Q: What does HISS give for trigonal BaMgCu2Si2 (P-3m1, trigonal)?
A: The unit cell volume is 117.9 Å³ and the number of formula units Z is 1.

Q: What does r2SCAN give for orthorhombic Ge2SeS (Pmc21, orthorhombic)?
A: The unit cell volume (8 atoms) is 187.6 Å³ and the volume per atom is 23.45 Å³.

Q: What does SevenNet-0 (machine-learned potential) give for tetragonal Fe7Pd (I4/mmm, tetragonal)?
A: The unit cell volume (16 atoms) is 197.9 Å³.

Q: What does SevenNet-0 (machine-learned potential) give for cubic antiperovskite Ca3GeO (Pm-3m, cubic)?
A: The unit cell volume is 106.4 Å³ and the number of atoms in the cell is 5.

Task: estimate the PET-OMat-S (machine-learned potential) result for BaSrTiRuO6 (F-43m).
Answer: unit cell volume 509.6 Å³ and number of formula units Z 4

Task: estimate the PBE result for cubic Y4PSe3 (Pm-3m, cubic).
Answer: unit cell volume (8 atoms) 189.0 Å³

Task: estimate the rSCAN result for trigonal GaB2NSb2 (P3m1, trigonal).
Answer: unit cell volume (Z = 1) 97.62 Å³

Task: estimate the PBEsol result for orthorhombic Mn14FeSn (Amm2, orthorhombic) (remark: doubtful).
Answer: unit cell volume (32 atoms) 351.1 Å³ and volume per atom 10.97 Å³